Simulation summary

With r2SCAN + SOC, we obtain for Pd2PtAg in R-3m a spin magnetization μ₀M of 0.11 T.

Calculations on NbNi9In2 in P4/mmm with r2SCAN + SOC yield a spin magnetization μ₀M of 0.06 T.

With r2SCAN + SOC, we obtain for LaYMg2Ni8 in R3m a spin magnetization μ₀M of 0.09 T.

Calculations on VMnRuGa in P4mm with r2SCAN + SOC yield a spin magnetization μ₀M of 0.44 T.

With r2SCAN + SOC, we obtain for Y2Ti2Co15 in R-3m a spin magnetization μ₀M of 1.00 T.

Calculations on CrNiIr2 in P4/mmm with r2SCAN + SOC yield a spin magnetization μ₀M of 0.31 T.

With r2SCAN + SOC, we obtain for LaNbNi10 in Pmmm a spin magnetization μ₀M of 0.23 T.

Calculations on ordered Hf0.5Ti0.5Mn in P4/mmm with r2SCAN + SOC yield a spin magnetization μ₀M of 0.67 T.